DFT results

Task: estimate the DFT-r2SCAN result for Ba$_{2}$PtCu [R3m, no. 160].
Answer: temperature coefficient of resistivity at room temperature 0.34 % per K, 77 K resistivity 7.7 μΩ·cm, electrical resistivity ρ at room temperature of a 8 nm wire oriented along the most favourable of the three axes 51 μΩ·cm, current-weighted average electron MFP ⟨ℓ⟩ at room temperature 6.3 nm, τ$_{Drude}$ (300 K) 13 fs and κ$_{e}$ (Wiedemann–Franz, 300 K) 21 W/m-K

Task: estimate the DFT-r2SCAN result for IrAl$_{3}$ [P6$_{3}$/mmc, no. 194].
Answer: temperature coefficient of resistivity at room temperature 0.37 % per K, 77 K resistivity 4.1 μΩ·cm, electrical resistivity ρ at room temperature of a 8 nm wire oriented along the most favourable of the three axes 74 μΩ·cm, current-weighted average electron MFP ⟨ℓ⟩ at room temperature 20 nm, τ$_{Drude}$ (300 K) 16 fs and κ$_{e}$ (Wiedemann–Franz, 300 K) 28 W/m-K

Q: What does DFT-r2SCAN give for HoRuSi [Pnma]?
A: The temperature coefficient of resistivity at room temperature is 0.37 % per K, the 77 K resistivity is 11 μΩ·cm, the electrical resistivity ρ at room temperature of a 8 nm wire oriented along the most favourable of the three axes is 57 μΩ·cm, the current-weighted average electron MFP ⟨ℓ⟩ at room temperature is 2.7 nm, the τ$_{Drude}$ (300 K) is 7.7 fs and the κ$_{e}$ (Wiedemann–Franz, 300 K) is 10 W/m-K.

Q: What does DFT-r2SCAN give for Ba$_{4}$RhAgZn$_{2}$ [P$\bar{6}$m2, no. 187]?
A: The temperature coefficient of resistivity at room temperature is 0.34 % per K, the 77 K resistivity is 14 μΩ·cm, the electrical resistivity ρ at room temperature of a 8 nm wire oriented along the most favourable of the three axes is 81 μΩ·cm, the current-weighted average electron MFP ⟨ℓ⟩ at room temperature is 7.9 nm, the τ$_{Drude}$ (300 K) is 15 fs and the κ$_{e}$ (Wiedemann–Franz, 300 K) is 12 W/m-K.

Q: What does DFT-r2SCAN give for melonite (NiTe$_{2}$)?
A: The temperature coefficient of resistivity at room temperature is 0.35 % per K, the 77 K resistivity is 5.2 μΩ·cm, the electrical resistivity ρ at room temperature of a 8 nm wire oriented along the most favourable of the three axes is 42 μΩ·cm, the current-weighted average electron MFP ⟨ℓ⟩ at room temperature is 6.4 nm, the τ$_{Drude}$ (300 K) is 8.7 fs and the κ$_{e}$ (Wiedemann–Franz, 300 K) is 28 W/m-K.